Computed values

Crystal, Symmetry, Theory, "Spin polarisation of the current, negative for the minority spin [%]", Lowest plasma frequency of any direction [eV], Highest plasma frequency of any direction [eV], Resistivity times mean free path [10⁻¹⁶ Ω m²], "Resistivity times mean free path, along the best axis [10⁻¹⁶ Ω m²]", "Resistivity times mean free path, along the worst axis [10⁻¹⁶ Ω m²]"
LiZn5N4, P-42m, r²SCAN, 0.00, 2.98, 3.10, 18.7, 18.4, 19.2
RuY₄Ge₈, #2, r²SCAN, 0.00, 1.74, 2.49, 36.0, 27.2, 47.0